DFT results

orthorhombic Hf₈Ti₃Ta₅Al₁₂ (Cmm2, orthorhombic) was studied in r²SCAN, Reuss's bound at 300 K, where its Reuss bulk modulus at 300 K by r2SCAN equals 136.5 GPa.
cubic PbCr₄S₈ (F4̄3m, cubic) was studied in r²SCAN, Reuss's bound at 300 K, where its Reuss bulk modulus at 300 K by r2SCAN equals 57.4 GPa.